First-principles data

compound; symmetry; functional; remark; result
orthorhombic SnTe2; Pnnm, orthorhombic; DFT (r2SCAN); -; unit-cell volume (6 atoms) 217.1 Å³
hexagonal WSe2; P-6m2, hexagonal; GFN1-xTB (tight binding); doubtful: it relaxed to a cell whose proportions differ from the given one's by over 8%; "unit-cell volume 174.8 Å³; number of atoms in the cell 9"
cubic PbZrO3; Pm-3m; DFT-PBEsol; -; unit-cell volume (5 atoms) 70.92 Å³
cubic Mo3W5Na16O32; P-43m, cubic; DFT (r2SCAN); -; "unit-cell volume 748.7 Å³; number of atoms in the cell 56"
tetragonal HfCs2BrI5; I4mm, tetragonal; r2SCAN+SOC; -; "unit-cell volume 800.8 Å³; number of atoms in the cell 18"
cubic Tc2WZr; Fm-3m, cubic; DFT (r2SCAN); -; "unit-cell volume 258.4 Å³; number of atoms in the cell 16"
anatase-type ZrO2; I41/amd, tetragonal; DFT-PBE; -; unit-cell volume (12 atoms) 174.8 Å³
ZnCr2O4; Fd-3m; r2SCAN+U, at 300 K with vibrations; -; "unit-cell volume 583.5 Å³; number of atoms in the cell 56"